Calculated properties

Task: estimate the r²SCAN result for MgO₂₀Ru₄Sr₁₀ (I4/m, No. 87).
Answer: vibrational entropy (50 K) 52 J/(mol K), vibrational entropy (100 K) 217 J/(mol K), vibrational entropy (200 K) 550 J/(mol K), vibrational entropy (298 K) 816 J/(mol K), vibrational entropy (600 K) 1362 J/(mol K) and vibrational entropy (1000 K) 1792 J/(mol K)

Q: What does r2SCAN+rVV10 give for MgP₂Sr₂ (Cmc2₁, No. 36)?
A: The vibrational entropy (50 K) is 15.0 J/(mol K), the vibrational entropy (100 K) is 50.5 J/(mol K), the vibrational entropy (200 K) is 113.5 J/(mol K), the vibrational entropy (298 K) is 158.0 J/(mol K), the vibrational entropy (600 K) is 241.5 J/(mol K) and the vibrational entropy (1000 K) is 304.5 J/(mol K).

Task: estimate the r²SCAN result for AsEuNaS₄ (Ama2, No. 40).
Answer: vibrational entropy (50 K) 34.3 J/(mol K), vibrational entropy (100 K) 88.9 J/(mol K), vibrational entropy (200 K) 176.4 J/(mol K), vibrational entropy (298 K) 238.0 J/(mol K), vibrational entropy (600 K) 354.9 J/(mol K) and vibrational entropy (1000 K) 443.1 J/(mol K)

Task: estimate the r²SCAN result for Cl₂FTb (C2/c, No. 15).
Answer: vibrational entropy (50 K) 12.8 J/(mol K), vibrational entropy (100 K) 42.8 J/(mol K), vibrational entropy (200 K) 93.6 J/(mol K), vibrational entropy (298 K) 128.8 J/(mol K), vibrational entropy (600 K) 195.6 J/(mol K) and vibrational entropy (1000 K) 245.6 J/(mol K)

Q: What does r²SCAN give for YRhTe (F-43m)?
A: The vibrational entropy (50 K) is 11.4 J/(mol K), the vibrational entropy (100 K) is 40.2 J/(mol K), the vibrational entropy (200 K) is 83.7 J/(mol K), the vibrational entropy (298 K) is 111.9 J/(mol K), the vibrational entropy (600 K) is 163.2 J/(mol K) and the vibrational entropy (1000 K) is 201.0 J/(mol K).

Task: estimate the r²SCAN result for CuFeSb (P4/nmm, No. 129).
Answer: vibrational entropy (50 K) 10.8 J/(mol K), vibrational entropy (100 K) 37.8 J/(mol K), vibrational entropy (200 K) 80.1 J/(mol K), vibrational entropy (298 K) 108.0 J/(mol K), vibrational entropy (600 K) 159.0 J/(mol K) and vibrational entropy (1000 K) 196.8 J/(mol K)

Q: What does r2SCAN+rVV10 give for AsInSeZn (R3m, No. 160)?
A: The vibrational entropy (50 K) is 24.4 J/(mol K), the vibrational entropy (100 K) is 60.4 J/(mol K), the vibrational entropy (200 K) is 116.0 J/(mol K), the vibrational entropy (298 K) is 152.8 J/(mol K), the vibrational entropy (600 K) is 220.8 J/(mol K) and the vibrational entropy (1000 K) is 271.2 J/(mol K).

Q: What does r²SCAN give for GeO₉Rb₂Si₃ (P6₃/m, No. 176)?
A: The vibrational entropy (50 K) is 22 J/(mol K), the vibrational entropy (100 K) is 75 J/(mol K), the vibrational entropy (200 K) is 182 J/(mol K), the vibrational entropy (298 K) is 270 J/(mol K), the vibrational entropy (600 K) is 476 J/(mol K) and the vibrational entropy (1000 K) is 651 J/(mol K).

Task: estimate the r²SCAN result for CaTi4(AsO4)6 (R-3).
Answer: vibrational entropy (50 K) 49 J/(mol K), vibrational entropy (100 K) 168 J/(mol K), vibrational entropy (200 K) 424 J/(mol K), vibrational entropy (298 K) 648 J/(mol K), vibrational entropy (600 K) 1148 J/(mol K) and vibrational entropy (1000 K) 1564 J/(mol K)

Task: estimate the r2SCAN+rVV10 result for cubic antiperovskite IK₃O.
Answer: vibrational entropy (50 K) 36.0 J/(mol K), vibrational entropy (100 K) 88.5 J/(mol K), vibrational entropy (200 K) 161.0 J/(mol K), vibrational entropy (298 K) 208.0 J/(mol K), vibrational entropy (600 K) 293.0 J/(mol K) and vibrational entropy (1000 K) 356.5 J/(mol K)

Task: estimate the r²SCAN result for lithium zinc fluorosulfate (LiZn(SO4)F) (Pnma, No. 62).
Answer: vibrational entropy (50 K) 11.2 J/(mol K), vibrational entropy (100 K) 40.0 J/(mol K), vibrational entropy (200 K) 100.8 J/(mol K), vibrational entropy (298 K) 151.2 J/(mol K), vibrational entropy (600 K) 262.4 J/(mol K) and vibrational entropy (1000 K) 356.0 J/(mol K)

Task: estimate the r2SCAN+rVV10 result for Cr₄Se₈Sr (R3̄m, No. 166).
Answer: vibrational entropy (50 K) 58 J/(mol K), vibrational entropy (100 K) 169 J/(mol K), vibrational entropy (200 K) 346 J/(mol K), vibrational entropy (298 K) 465 J/(mol K), vibrational entropy (600 K) 685 J/(mol K) and vibrational entropy (1000 K) 850 J/(mol K)